Simulation summary

Task: estimate the r²SCAN result for Ag2GaAlO4 (P-3m1).
Answer: unit cell volume 92.00 Å³ and number of formula units Z 1

Task: estimate the GGA-PBEsol result for VCrFe2 (F-43m).
Answer: unit cell volume 178.6 Å³ and number of atoms in the cell 16

Task: estimate the r2SCAN+rVV10 result for tetraarsenic trisulfide (P2_13).
Answer: unit cell volume (Z = 4) 758.2 Å³

Task: estimate the HSEsol result for Y6Ag3AuIn2 (I4mm).
Answer: unit cell volume (24 atoms) 576.1 Å³

Task: estimate the TM result for MgScNO (P4/mmm).
Answer: unit cell volume 42.50 Å³ and number of atoms in the cell 4

Task: estimate the GGA-PBEsol result for CdMg2ZnS2Se2 (Cmm2).
Answer: unit cell volume 381.7 Å³ and number of atoms in the cell 16

Task: estimate the PET-OMAD-S (machine-learned potential) result for tantalum arsenide (I4_1md).
Answer: unit cell volume (Z = 4) 136.6 Å³

Q: What does r²SCAN give for Ba6Ni25S27 (Pm-3m)?
A: The unit cell volume is 1006 Å³ and the number of formula units Z is 1.

Q: What does GGA-PBEsol give for fluorite-type SrCl2 (Fm-3m)?
A: The unit cell volume is 330.5 Å³ and the number of atoms in the cell is 12.

Q: What does r²SCAN give for Ba2Ag2In (C2/m)?
A: The unit cell volume (Z = 4) is 661.0 Å³.

Q: What does r²SCAN give for Sc2Rh3Hg2 (P4/mmm)?
A: The unit cell volume is 128.7 Å³, the number of formula units Z is 1 and the volume per atom is 18.38 Å³.

Task: estimate the rVV10 result for GaBSb2 (P-6m2).
Answer: unit cell volume (Z = 1) 114.8 Å³

Task: estimate the vdW-DF result for magnesium aluminate (Imma).
Answer: unit cell volume (Z = 4) 274.6 Å³

Q: What does rVV10 give for C10H8Br2Cl2N2Pd (P-1)?
A: The unit cell volume is 342.5 Å³, the number of formula units Z is 1 and the volume per atom is 13.70 Å³.

Task: estimate the r2SCANh result for W24N47Cl (C2).
Answer: unit cell volume (Z = 2) 2902 Å³

Task: estimate the MACE-MPA-0 (machine-learned potential) result for CoCuAl5 (Cm).
Answer: unit cell volume 200.0 Å³, number of atoms in the cell 14 and volume per atom 14.28 Å³

Q: What does LDA give for gallium nitride?
A: The unit cell volume (4 atoms) is 44.80 Å³.

Task: estimate the LAK result for NaScTe2 (R-3m).
Answer: unit cell volume (hexagonal axes) 360.3 Å³ and number of formula units Z 3

Q: What does r2SCAN+rVV10 give for MnSnSb2O8 (Cmmm) (remark: not the ground state)?
A: The unit cell volume (24 atoms) is 282.5 Å³.

Task: estimate the r²SCAN result for W2CoNi (Pmm2).
Answer: unit cell volume (Z = 1) 51.65 Å³

Q: What does MACE-MPA-0 (machine-learned potential) give for RuCoNiAl3 (P4mm)?
A: The unit cell volume (6 atoms) is 74.78 Å³.

Task: estimate the LDA result for LuTaCN (P4/nmm).
Answer: unit cell volume 184.8 Å³ and number of formula units Z 4

Q: What does GGA-PBEsol give for Fe2AuGa (P4/mmm)?
A: The unit cell volume (Z = 1) is 54.34 Å³.

Task: estimate the r²SCAN result for M-type lutetium tantalate.
Answer: unit cell volume 286.0 Å³ and number of atoms in the cell 24

Task: estimate the r²SCAN result for Li3NbO3 (Pmn2_1).
Answer: unit cell volume 644.0 Å³, number of atoms in the cell 70 and volume per atom 9.200 Å³

Task: estimate the Stillinger-Weber (force field) result for Cd2HgSTe2 (Imm2).
Answer: unit cell volume 368.3 Å³, number of atoms in the cell 12 and volume per atom 30.69 Å³

Q: What does r²SCAN give for Na3TbHfO5 (C2/m)?
A: The unit cell volume (40 atoms) is 513.6 Å³ and the volume per atom is 12.84 Å³.

Task: estimate the GGA-PBEsol result for LiCaHgAl (F-43m).
Answer: unit cell volume (16 atoms) 312.5 Å³

Task: estimate the r²SCAN result for PdGeF8 (Imm2).
Answer: unit cell volume 235.0 Å³ and number of formula units Z 2

Q: What does GFN1-xTB (tight binding) give for HfIr7 (Fm-3m)?
A: The unit cell volume (32 atoms) is 523.2 Å³ and the volume per atom is 16.35 Å³.

Task: estimate the r2SCAN+rVV10 result for Ba4GeBr4 (C2/m).
Answer: unit cell volume (18 atoms) 684.2 Å³ and volume per atom 38.01 Å³

Q: What does r2SCAN+rVV10 give for GaCrS3 (P31c)?
A: The unit cell volume is 1392 Å³, the number of atoms in the cell is 70 and the volume per atom is 19.88 Å³.